Calculated properties

compound & symmetry & method & remark & p type limit above valence band [eV] & n type limit below conduction band [eV] \\
\hline
Ag2GaAlTe4 & I-4 & r²SCAN+rVV10 with HSE06 band edges & - & -0.24 & 0.79 \\
BeCuGaSe3 & Cm & r²SCAN with HSE06 band edges & - & -0.22 & 0.91 \\
Ag2Al2Te3Se & C2 & r²SCAN+rVV10 with HSE06 band edges & - & -0.08 & 0.98 \\
B1 HK & - & r²SCAN with HSE06 band edges & - & 2.25 & 0.26 \\
BaBi2O6 & P-31m & r²SCAN with HSE06 band edges & - & 1.43 & -1.04 \\
Cu2HgSSiTe3 & Cm & r²SCAN+rVV10 with HSE06 band edges & - & -0.23 & 0.38 \\
Sr6Sc2Al4O15 & C2 & r²SCAN with HSE06 band edges & - & 1.17 & 0.71 \\
La2O5Pd2 & P42/m & r²SCAN with HSE06 band edges & only lower bounds & 0.01 & 0.56 \\
As2O5 & P212121 & r²SCAN with HSE06 band edges & only lower bounds & 1.47 & -1.05 \\